First-principles data

Calculations on VO2 (P1) with r²SCAN+U and HSE06 yield a largest squared electromechanical coupling factor for thickness-shear vibration of 4.5 %, a maximum clamped-film piezoelectric constant e31,f of 1.52 C/m2 and a largest piezoelectric energy harvesting (PEH) figure of merit of 7.4 GPa.
With r²SCAN+rVV10 and r²SCAN, we obtain for AlAgGeSe₄ (I-4) a largest squared electromechanical coupling factor for thickness-shear vibration of 1.0 %, a maximum clamped-film piezoelectric constant e31,f of 0.15 C/m2 and a largest piezoelectric energy harvesting (PEH) figure of merit of 0.29 GPa.